Computed values

1. rubidium potassium silver fluoride RbKAgF4 in Cmcm, #63: r²SCAN volume of the conventional unit cell 514.6 Å³, number of atoms in the cell 28